{"compound": "SnZn2PSb", "space_group": "P4mm, #99", "method": "LDA", "volume of the unit cell (5 atoms) [Å³]": 115.5}
{"compound": "Ga3AlP2Sb2", "space_group": "Amm2", "method": "PET-MAD-S 1.6 (machine-learned potential)", "volume of the unit cell [Å³]": 390.5, "number of formula units Z": 2}
{"compound": "FeAl", "space_group": "Imma, #74", "method": "r2SCAN", "volume of the unit cell [Å³]": 101.8, "number of formula units Z": 4}
{"compound": "Au7AgPdSn3", "space_group": "Imm2", "method": "PBEsol", "volume of the unit cell (Z = 2) [Å³]": 434.1, "volume per atom [Å³]": 18.09}
{"compound": "NiRh3O6", "space_group": "P2/m, #10", "method": "r2SCAN", "volume of the unit cell (Z = 1) [Å³]": 106.7, "volume per atom [Å³]": 10.67}
{"compound": "KCrAs2S7", "space_group": "C2, #5", "method": "MACE-MPA-0 (machine-learned potential)", "volume of the unit cell [Å³]": 581.0, "number of formula units Z": 2, "volume per atom [Å³]": 26.41}
{"compound": "Ba2Y2Sc6In4O3", "space_group": "I4/mmm, #139", "method": "r2SCAN", "volume of the unit cell (Z = 2) [Å³]": 776.2}
{"compound": "MgSnN2", "space_group": "R-3m, #166", "method": "HSE06", "volume of the unit cell (hexagonal axes, 12 atoms) [Å³]": 133.2, "volume per atom [Å³]": 11.10}